Task: estimate the r2SCAN meta-GGA result for alpha-ZrSi [Pnma].
Answer: lightness (L*) 75, CIE 1976 a* coordinate 3, b* value 4 and C* value in CIELAB color space 5

Q: What does r2SCAN meta-GGA give for Al₃PtBa [I4mm]?
A: The lightness (L*) is 82, the CIE 1976 a* coordinate is 2, the b* value is 11 and the C* value in CIELAB color space is 11.

Q: What does r2SCAN meta-GGA give for Sc4GeAs2S [P2/m]?
A: The lightness (L*) is 70, the CIE 1976 a* coordinate is 0.00, the b* value is 1 and the C* value in CIELAB color space is 1.

Task: estimate the r2SCAN meta-GGA result for AlTi₄CN₂ [P6₃/mmc].
Answer: lightness (L*) 79, CIE 1976 a* coordinate -5, b* value 7 and C* value in CIELAB color space 9